At the PBEsol level, ruthenium oxide in P4_2/mnm (under biaxial strain of +3% in the (001) plane) shows an out-of-plane strain normal to (001) of -2.456 %.
At the PBE level, LiErPtSn in P6_3mc (remark: 4f moments left out) shows a magnetization M of 0.00 Bohr magnetons per atom.
According to HSE06, trisodium yttrium hexafluoride in R3 has a calculated smallest direct band-gap energy E_g,dir of 8.92 eV.
At the r2SCAN level, calcite calcium carbonate in R-3c shows an E_ST(h⁺) of 0.92 eV and an energy of the self-trapped hole level above the valence band maximum of 2.10 eV.
At the r2SCAN level, Fe3Cr8S16 in I-42d shows a formation enthalpy of -0.93 eV per atom.
At the r2SCAN level, BaLuTe2 in R-3m shows a formation enthalpy of -1.68 eV per atom.
According to PBE, CoPtIrAl3 in P4mm has an electronic density of states near the Fermi level (within about 0.2 eV) of 0.355 states/eV per atom.
According to r2SCAN+rVV10, tungsten sulfide selenide in Pnma has a calculated density of 8.24 g/cm^3 and an energy of cohesion of 5.48 eV per atom.